At the DFT-r2SCAN level, scandium molybdenum oxide (Sc6MoO12) (space group R-3, #148) shows a lattice thermal conductivity along a at 300 K by the Boltzmann equation in r2SCAN of 4.40 W/(m K), a lattice thermal conductivity along b at 300 K by the Boltzmann equation in r2SCAN of 4.40 W/(m K), a lattice thermal conductivity along c at 300 K by the Boltzmann equation in r2SCAN of 6.05 W/(m K), a free path beyond which half of the heat is carried at 300 K by the Boltzmann equation in r2SCAN of 37.1 nm, a mean lattice thermal conductivity with one isotope of each element at 300 K by the Boltzmann equation in r2SCAN of 4.96 W/(m K) and a share of the heat-carrying phonons' scattering that is by four-phonon collisions at 300 K by the Boltzmann equation in r2SCAN of 11.5 %. According to DFT-r2SCAN, strontium bismuth oxide (SrBiO3) (space group R3, #146) has a lattice thermal conductivity along a at 300 K by the Boltzmann equation in r2SCAN of 2.49 W/(m K), a lattice thermal conductivity along b at 300 K by the Boltzmann equation in r2SCAN of 2.49 W/(m K), a lattice thermal conductivity along c at 300 K by the Boltzmann equation in r2SCAN of 2.06 W/(m K), a free path beyond which half of the heat is carried at 300 K by the Boltzmann equation in r2SCAN of 28.7 nm, a mean lattice thermal conductivity with one isotope of each element at 300 K by the Boltzmann equation in r2SCAN of 2.35 W/(m K) and a share of the heat-carrying phonons' scattering that is by four-phonon collisions at 300 K by the Boltzmann equation in r2SCAN of 8.9 %.